* Ti3PtO (I4/mcm): DFT (r2SCAN) ρλ product along the least favorable axis 20.1 ×10⁻¹⁶ Ω m², degree of transport spin polarisation 1 %
* Sc4Zr2In3N3 (C2/c, no. 15): DFT (r2SCAN) ρλ product along the least favorable axis 86.5 ×10⁻¹⁶ Ω m²
* Pd2NbIn (P4/mmm): DFT (r2SCAN) ρλ product along the least favorable axis 10.2 ×10⁻¹⁶ Ω m²
* CeRhPb (P-62m, no. 189): DFT (r2SCAN) ρλ product along the least favorable axis 51.4 ×10⁻¹⁶ Ω m²
* HfGaSi (Cmcm, no. 63): DFT (r2SCAN) ρλ product along the least favorable axis 18.9 ×10⁻¹⁶ Ω m²
* Ta3Ru4Zn (Pmmm): DFT (r2SCAN) ρλ product along the least favorable axis 48.2 ×10⁻¹⁶ Ω m², degree of transport spin polarisation 10 %
* Zr4SnC2S (P-6m2, no. 187): DFT (r2SCAN) ρλ product along the least favorable axis 44.2 ×10⁻¹⁶ Ω m²
* YMg11Pt (C2/m, no. 12): DFT (r2SCAN) ρλ product along the least favorable axis 16.6 ×10⁻¹⁶ Ω m²
* TaNiAs2 (Pnma): DFT (r2SCAN) ρλ product along the least favorable axis 33.7 ×10⁻¹⁶ Ω m²
* Nb2InB (P63/mmc, no. 194): DFT (r2SCAN) ρλ product along the least favorable axis 29.0 ×10⁻¹⁶ Ω m²
* Ti3FeAl3Si2 (P-62m, no. 189): DFT (r2SCAN) ρλ product along the least favorable axis 56.9 ×10⁻¹⁶ Ω m²
* ScNi4Al3 (R-3m): DFT (r2SCAN) ρλ product along the least favorable axis 11.8 ×10⁻¹⁶ Ω m²
* U2Ru3Be (R-3m, no. 166): DFT (r2SCAN) ρλ product along the least favorable axis 18.6 ×10⁻¹⁶ Ω m², degree of transport spin polarisation 3 %
* Zr3Ni8Zn (R3m, no. 160): DFT (r2SCAN) ρλ product along the least favorable axis 31.1 ×10⁻¹⁶ Ω m²
* Sr2Cu4AlSi (P-3m1, no. 164): DFT (r2SCAN) ρλ product along the least favorable axis 50.4 ×10⁻¹⁶ Ω m²
* PdPt (I41/amd): DFT (r2SCAN) ρλ product along the least favorable axis 7.37 ×10⁻¹⁶ Ω m², degree of transport spin polarisation -10 %
* Y8Pt3Te4S (R-3m, no. 166): r2SCAN+rVV10 ρλ product along the least favorable axis 42.1 ×10⁻¹⁶ Ω m²
* CaSc4Ag5 (P4/mmm, no. 123): DFT (r2SCAN) ρλ product along the least favorable axis 19.9 ×10⁻¹⁶ Ω m²
* Pd8PtBi2 (Immm, no. 71): DFT (r2SCAN) ρλ product along the least favorable axis 18.5 ×10⁻¹⁶ Ω m²
* Cr3Ir7 (C2/m, no. 12): DFT (r2SCAN) ρλ product along the least favorable axis 23.3 ×10⁻¹⁶ Ω m²
* Sc2Pd2GaAl3 (Cm, no. 8): DFT (r2SCAN) ρλ product along the least favorable axis 25.7 ×10⁻¹⁶ Ω m²
* AgAu4Sn (C2/m, no. 12): DFT (r2SCAN) ρλ product along the least favorable axis 15.3 ×10⁻¹⁶ Ω m²
* Zr2Cr4Ge3C3 (C2/c, no. 15): DFT (r2SCAN) ρλ product along the least favorable axis 36.3 ×10⁻¹⁶ Ω m²
* Ni5Zn2GaB2 (P4/mbm, no. 127): DFT (r2SCAN) ρλ product along the least favorable axis 19.7 ×10⁻¹⁶ Ω m²
* NaZr2AsTe2 (R-3m, no. 166): r2SCAN+rVV10 ρλ product along the least favorable axis 320 ×10⁻¹⁶ Ω m²
* La3Cu2In7 (R-3m, no. 166): DFT (r2SCAN) ρλ product along the least favorable axis 27.3 ×10⁻¹⁶ Ω m²
* WCrNi14 (P4/mmm, no. 123): DFT (r2SCAN) ρλ product along the least favorable axis 18.2 ×10⁻¹⁶ Ω m², degree of transport spin polarisation 2 %
* Mg4ScNb3N8 (R-3m, no. 166): DFT (r2SCAN) ρλ product along the least favorable axis 32.4 ×10⁻¹⁶ Ω m²
* Ba2Zn2Sn (Cmmm, no. 65): DFT (r2SCAN) ρλ product along the least favorable axis 46.6 ×10⁻¹⁶ Ω m²
* BaSn6Te8 (P-3, no. 147): r2SCAN+rVV10 ρλ product along the least favorable axis 76.6 ×10⁻¹⁶ Ω m²
* niobium monoarsenide (Pnma, no. 62): DFT (r2SCAN) ρλ product along the least favorable axis 37.5 ×10⁻¹⁶ Ω m²
* BaSrIn (I4mm, no. 107): DFT (r2SCAN) ρλ product along the least favorable axis 42.0 ×10⁻¹⁶ Ω m², degree of transport spin polarisation 5 %